PBE gives Hf2TiMoO8 in P2/m a conventional cell volume of 143.3 Å³, a number of formula units Z of 1 and a volume per atom of 11.95 Å³.
PET-MAD-S 1.6 (machine-learned potential) predicts that Co2 Ta1 V1 in P21/m, no. 11 has a unit cell volume of 103.7 Å³, a number of formula units Z of 2 and a volume per atom of 12.97 Å³.
PBEsol predicts that Hf1 In1 Nb1 Ti1 in P4mm, no. 99 has a volume of the unit cell (4 atoms) of 76.25 Å³.
PBEsol predicts that Cr3 Ni1 in Pm-3n, no. 223 has a conventional cell volume (8 atoms) of 87.53 Å³.
PBEsol gives Ag3 Cu2 Ni1 Sn2 in Pmm2, no. 25 a volume of the unit cell (Z = 1) of 126.6 Å³ and a volume per atom of 15.83 Å³.
MACE-MPA-0 (machine-learned potential) gives O2 Si1 Sn1 Sr6 in Fm-3m, no. 225 a unit cell volume of 1065 Å³ and a number of formula units Z of 4.
PBEsol gives Ca1 Si2 Zn2 in I4/mmm, no. 139 a volume of the conventional unit cell of 176.1 Å³ and a number of formula units Z of 2.
PET-MAD-S 1.6 (machine-learned potential) predicts that ordered SnTe0.5Se0.5 in P4/mmm, no. 123 has a cell volume V (4 atoms) of 120.4 Å³.
PET-OMat-S (machine-learned potential) predicts that cubic HfO2 has a cell volume (Z = 4) of 130.4 Å³ and a volume per atom of 10.87 Å³.
r2SCAN gives Sr2CoAuN in P4/mmm a unit cell volume of 104.3 Å³ and a number of atoms in the cell of 5.
MACE-MPA-0 (machine-learned potential) gives Cu3 Rb1 S1 Se1 in P3m1, no. 156 a unit cell volume of 160.2 Å³ and a number of formula units Z of 1.
HSE06 gives Cu2TiO3 in Cm a unit cell volume (24 atoms) of 282.2 Å³ and a volume per atom of 11.76 Å³.
r2SCAN+rVV10 gives Hf2SbSe6 in P-31m a conventional cell volume of 234.5 Å³ and a number of formula units Z of 1.
SevenNet-0 (machine-learned potential) gives Ba1 F7 H1 Pb3 in Amm2, no. 38 a unit cell volume of 441.4 Å³ and a number of atoms in the cell of 24.
GFN1-xTB (tight binding) gives S1 Se5 W3 in Cm, no. 8 (remark: doubtful: it relaxed to a cell whose proportions differ from the given one's by over 8%) a unit-cell volume (18 atoms) of 326.2 Å³ and a volume per atom of 18.12 Å³.
PBE predicts that Ge1 Si5 in Imm2, no. 44 has a unit-cell volume (12 atoms) of 251.1 Å³.
r2SCAN+D4 predicts that SrAu2O2 in I41/amd has a unit cell volume (20 atoms) of 345.4 Å³ and a volume per atom of 17.27 Å³.
MS1 predicts that O1 Sc6 in P-31m, no. 162 has a volume of the unit cell of 150.1 Å³, a number of atoms in the cell of 7 and a volume per atom of 21.44 Å³.
r2SCAN gives Li1 Pd4 Sb3 Sr2 in P-4m2, no. 115 a volume of the conventional unit cell of 224.0 Å³, a number of formula units Z of 1 and a volume per atom of 22.40 Å³.
HSE06 predicts that Ag2 Cl6 Pb1 Sr1 in R-3, no. 148 has a unit cell volume (hexagonal axes) of 902.3 Å³, a number of atoms in the cell of 30 and a volume per atom of 30.08 Å³.
PBEsol gives La3 N3 O4 Ti2 in I-4m2, no. 119 a cell volume of 313.0 Å³ and a number of atoms in the cell of 24.
HSE06 gives Sn2GeSi in R3m a cell volume (hexagonal axes) of 672.2 Å³ and a number of formula units Z of 6.
r2SCAN+rVV10 gives Ba2In3Bi2 in C2/m a unit cell volume of 490.0 Å³, a number of atoms in the cell of 14 and a volume per atom of 35.00 Å³.
r2SCAN gives Ce2TiPdAs2O2 in P-4m2 a unit-cell volume (8 atoms) of 146.7 Å³.